First-principles data

r2SCAN+rVV10 gives Zr3Se7 in C2/m, no. 12 a volume of the unit cell (Z = 4) of 1043 Å³. HSEsol gives RuSi2Al6 in P-62m, no. 189 a volume of the unit cell of 140.3 Å³ and a number of atoms in the cell of 9. r²SCAN predicts that VAl2 in I4/mmm, no. 139 (remark: not the ground state) has a volume of the unit cell of 87.79 Å³, a number of formula units Z of 2 and a volume per atom of 14.63 Å³. r²SCAN gives Cs4AuBr3 in Cmmm a volume of the unit cell of 780.9 Å³, a number of atoms in the cell of 16 and a volume per atom of 48.81 Å³. GGA-PBE predicts that VO2 in I4_1/amd, no. 141 has a volume of the unit cell (12 atoms) of 131.7 Å³ and a volume per atom of 10.97 Å³. LDA predicts that Ba2HfPtO6 in Fm-3m, no. 225 has a volume of the unit cell of 521.7 Å³, a number of formula units Z of 4 and a volume per atom of 13.04 Å³. PBE+D3(BJ) predicts that HfSSe in P3m1, no. 156 has a volume of the unit cell of 275.4 Å³ and a number of atoms in the cell of 12. LDA gives InSiTe3 in P-31m, no. 162 a volume of the unit cell (Z = 2) of 294.3 Å³.